formula & space group & method & result \\
\hline
C24H16FeN10Se2 & P-1, #2 & r2SCAN+rVV10 & CB effective mass me* at 24° from the a* direction 2.8 m0; me* (16° from [01−1]) 3.5 m0; me* (16° from [110]) 5.7 m0 \\
perovskite CaTcO3 & - & r²SCAN & effective mass of electrons along the crystallographic b axis 0.57 m0; electron effective mass me* along the a direction 0.73 m0; me*[001] 0.78 m0 \\
CsRbPtTe2 & Imm2, #44 & r2SCAN+rVV10 & electron effective mass me* along the a direction 0.34 m0; effective mass of electrons along the crystallographic b axis 0.52 m0; me*[001] 4.4 m0 \\
Ba2GaSbO & P21/m & r2SCAN+rVV10 & effective mass of electrons along the crystallographic b axis 0.14 m0; me* (18° from [10−1]) 0.22 m0; me* (4° from [101]) 1.0 m0 \\